At the GGA-PBEsol level, orthorhombic Nb$_2$W$_3$Sn in Cmmm shows a ΔE$_f$ of 0.1 eV atom⁻¹.
At the r²SCAN level, monoclinic Mg$_3$Al$_8$ in C2/m shows a shear modulus μ of 36.2 GPa, an E-modulus of 93.1 GPa, a Poisson's ratio σ of 0.29, a theoretical density of 2.49 g/cc, a bulk modulus −V(∂P/∂V) of 72.2 GPa and a universal anisotropy index A^U of 0.30.
At the r²SCAN level, tetragonal MoPd$_5$Zn$_4$ in P4/mmm shows a d ln M/d ln V of 9.20 and a bulk modulus −V(∂P/∂V) of 174 GPa.
At the BEEF-vdW level, monoclinic HgBeS$_2$ in Cm shows a reciprocal of the direction-averaged inverse hole effective mass of 0.417 m_0.
At the GGA-PBEsol level, hexagonal MnCoGe(11$\bar{2}$0) surface in P6$_3$/mmc (t$_{film}$ = 6.0 Å) (remark: doubtful) shows a spin polarisation near the Fermi level of -15.30 %.
According to HSE06+SOC, the junction between Ga0.5Al0.5P and GaP, (001) orientation, at the in-plane lattice constant of Ga0.5Al0.5P has a conduction band offset of GaP with respect to Ga0.5Al0.5P of 0.263 eV, a valence band offset of Ga0.5Al0.5P with respect to GaP of -0.315 eV, a calculated band gap of Ga0.5Al0.5P of 2.233 eV and a calculated band gap of GaP of 2.182 eV.
According to r²SCAN, Rh2PtSn in P4/mmm has an average QTAIM charge of Rh of -0.21 e, an average QTAIM charge of Pt of -0.61 e and an average QTAIM charge of Sn of 1.03 e.
At the r²SCAN+U level, monoclinic MnGeO$_3$ (manganese metagermanate) in C2/c shows a ΔE$_f$ of -2.0 eV atom⁻¹.
At the r²SCAN level, Ca3B2N4 in Pnnm shows a highest phonon frequency ω$_{max}$ of 1827 1/cm, a highest Γ-point LO phonon wavenumber of 1823 1/cm, a mean vibrational frequency of 462 1/cm, a Debye temp. (from avg. phonon frequency) of 887 K, a largest phonon band gap of 612 1/cm and an energy of zero-point lattice vibrations of 86.0 meV per atom.
According to r²SCAN, trigonal BaGeTeO$_6$ in P312 (at T = 300 K) has a κ$_L$,a of 10 W/m·K, a lattice contribution to the b-axis thermal conductivity of 10 W/m·K and a κ$_L$ along c of 4.6 W/m·K.
At the GGA-PBEsol level, tetragonal Nb$_4$Mo in I4/m shows an electronic DOS in a window of about ±0.2 eV centered on the Fermi energy of 1.124 states/eV per atom, a modulus of rigidity (Hill average) of 41.18 GPa, a modulus of elasticity (Hill average) of 115.5 GPa, an elastic tensor component C$_{11}$ of 263.4 GPa, an elastic tensor component C$_{12}$ of 171.1 GPa and an elastic tensor component C$_{13}$ of 155.1 GPa.
According to r²SCAN+rVV10 with HSE06 band edges, Ba vacancy in Ba2CaTe3 in P-3m1 has an unpaired-electron count n$_{unp}$ at a net charge of -1 of 1 and an unpaired-electron count n$_{unp}$ at a net charge of -2 of 0.00.